Computed values

r²SCAN predicts that Pd4ScSb (No. 12) has a scandium electric field gradient (V_zz) of 0.69 ×10²¹ V/m², a quadrupole asymmetry parameter for scandium of 0.79, a Sc NQCC (absolute value) of 3.66 MHz, a highest Sc NQR frequency of 0.734 MHz, an antimony electric field gradient (V_zz) of -11.2 ×10²¹ V/m² and a quadrupole asymmetry parameter for antimony of 0.73. r²SCAN predicts that AlRh6Ti3 (No. 11) has an aluminum electric field gradient (V_zz) of -1.08 ×10²¹ V/m², a quadrupole asymmetry parameter for aluminum of 0.84, an Al NQCC (absolute value) of 3.83 MHz and a highest Al NQR frequency of 1.04 MHz. r2SCAN+U predicts that Cs2CuF4 (Cmce) has a cesium electric field gradient (V_zz) of 0.39 ×10²¹ V/m², a quadrupole asymmetry parameter for cesium of 0.04, a Cs NQCC (absolute value) of 0.033 MHz, a highest Cs NQR frequency of 0.007 MHz, a copper electric field gradient (V_zz) of -17.9 ×10²¹ V/m² and a quadrupole asymmetry parameter for copper of 0.00. r2SCAN+U gives NiAgCsF5 (No. 74) a cesium electric field gradient (V_zz) of 11.4 ×10²¹ V/m², a quadrupole asymmetry parameter for cesium of 0.16, a Cs NQCC (absolute value) of 0.948 MHz, a highest Cs NQR frequency of 0.203 MHz, a silver electric field gradient (V_zz) of 3.46 ×10²¹ V/m² and a quadrupole asymmetry parameter for silver of 0.21. r²SCAN predicts that Ni2Fe (No. 63) has an iron electric field gradient (V_zz) of -0.95 ×10²¹ V/m² and a quadrupole asymmetry parameter for iron of 0.83. r²SCAN gives AlZn4Mg3Sr2 (No. 115) a strontium electric field gradient (V_zz) of 1.14 ×10²¹ V/m², a quadrupole asymmetry parameter for strontium of 0.81, a Sr NQCC (absolute value) of 8.39 MHz, a highest Sr NQR frequency of 1.32 MHz, an aluminum electric field gradient (V_zz) of 0.49 ×10²¹ V/m² and a quadrupole asymmetry parameter for aluminum of 0.00. r²SCAN gives IrSbAs (No. 14) an antimony electric field gradient (V_zz) of -23.9 ×10²¹ V/m², a quadrupole asymmetry parameter for antimony of 0.51, a Sb NQCC (absolute value) of 314 MHz, a highest Sb NQR frequency of 90.0 MHz, an arsenic electric field gradient (V_zz) of -7.40 ×10²¹ V/m² and a quadrupole asymmetry parameter for arsenic of 0.99. r2SCAN+U gives Rb3CrO6H6 (No. 167) a rubidium electric field gradient (V_zz) of 7.05 ×10²¹ V/m², a quadrupole asymmetry parameter for rubidium of 0.52, a Rb NQCC (absolute value) of 22.8 MHz, a highest Rb NQR frequency of 11.9 MHz, a chromium electric field gradient (V_zz) of -0.077 ×10²¹ V/m² and a quadrupole asymmetry parameter for chromium of 0.00. r²SCAN predicts that AlAu3Sr2 (No. 69) has an aluminum electric field gradient (V_zz) of 3.97 ×10²¹ V/m², a quadrupole asymmetry parameter for aluminum of 0.10, an Al NQCC (absolute value) of 14.1 MHz and a highest Al NQR frequency of 4.21 MHz. r²SCAN gives RuEu6O12 (No. 148) a ruthenium electric field gradient (V_zz) of 4.47 ×10²¹ V/m², a quadrupole asymmetry parameter for ruthenium of 0.00, a Ru NQCC (absolute value) of 49.7 MHz and a highest Ru NQR frequency of 14.9 MHz. r2SCAN+rVV10 predicts that Sc4SbTe3 (No. 139) has an antimony electric field gradient (V_zz) of -4.59 ×10²¹ V/m², a quadrupole asymmetry parameter for antimony of 0.00, a Sb NQCC (absolute value) of 60.3 MHz and a highest Sb NQR frequency of 18.1 MHz. r²SCAN predicts that U6Pd4Rb2S17 (No. 128) has a rubidium electric field gradient (V_zz) of 2.67 ×10²¹ V/m², a quadrupole asymmetry parameter for rubidium of 0.00, a Rb NQCC (absolute value) of 8.63 MHz and a highest Rb NQR frequency of 4.32 MHz.